Simulation summary

Within DFT-r2SCAN, La₂Co₃RuSi₄ (space group P4̄m2, No. 115) is found to have a net magnetic moment of 0.1 μB/atom.